Simulation summary

r2SCAN with spin–orbit coupling predicts that mobile electrons in NbTiBiO<sub>6</sub> in P1, triclinic has a maximum S²σ/τ at room temperature of 8.4 ×10¹⁰ W/(m K² s), a maximum S²σ/τ at 600 K of 16 ×10¹⁰ W/(m K² s) and a maximum S²σ/τ at 900 K of 18 ×10¹⁰ W/(m K² s).

r2SCAN+rVV10 predicts that PuCe<sub>3</sub>K<sub>3</sub>S<sub>8</sub> in R-3m, rhombohedral has a plasma frequency of 0.21 eV, a Fermi velocity v<sub>F</sub> (rms) of 0.19 ×10⁵ m/s, a ρλ of 237 ×10⁻¹⁶ Ω m², a lowest Drude plasma frequency of 0.03 eV, a maximum Drude plasma frequency of 0.26 eV and a resistivity–mean free path product along the best axis of 159 ×10⁻¹⁶ Ω m².